Calculated properties

- Sr3Al3Ge2SbO14 (P321), Si on Sb's site, in the growth that favours it most: r2SCAN with HSE06 band edges (remark: further charges may be stable) ΔEf(q = 0) with the Fermi energy at the VBM 2.21 eV, ΔEf(q = -1) with the Fermi energy at the VBM 4.48 eV
- LaSbO4 (P2_1/c, #14), F on the O site (FO), Wyckoff site 4e at 0.09, 0.12, 0.33, growth conditions giving the lowest defect formation energy: r2SCAN with HSE06 band edges ΔEf(q = +1) with the Fermi energy at the VBM -2.28 eV, ΔEf(q = 0) with the Fermi energy at the VBM 1.71 eV, ΔEf(q = -1) with the Fermi energy at the VBM 4.89 eV
- kawazulite (Bi2Te2Se), N on the Te site (NTe), under the most favorable growth conditions for the defect: r2SCAN+rVV10 with HSE06 band edges ΔEf(q = 0) with the Fermi energy at the VBM 3.42 eV, ΔEf(q = -1) with the Fermi energy at the VBM 3.42 eV
- Ca3Ga2P4 (C2/c), interstitial Ga, in the growth that favours it most: r2SCAN with HSE06 band edges ΔEf(q = +3) with the Fermi energy at the VBM 0.86 eV, ΔEf(q = +2) with the Fermi energy at the VBM 1.19 eV, ΔEf(q = +1) with the Fermi energy at the VBM 1.62 eV